Simulation summary

Within r2SCAN+rVV10, hexagonal BaZrSe3 (remark: elastically unstable) is found to have a density of 5.45 g/cm³.

TiTl2 [C2/m] was studied in optB86b-vdW, where its density equals 10.98 g/cm³, its energy above competing phases equals 366 meV/atom and its states at Fermi level equals 0.59 per eV per atom.

ordered Cs1.5K0.5ReN3 [Cmc21, orthorhombic] was studied in r²SCAN, where its density equals 5.35 g/cm³, its energy above competing phases equals 9 meV/atom and its cohesive energy equals 4.37 eV/atom.

Tl2TaF7 [P21/c] was studied in r²SCAN, where its density equals 6.81 g/cm³, its energy above competing phases equals -10 meV/atom and its cohesive energy equals 4.80 eV/atom.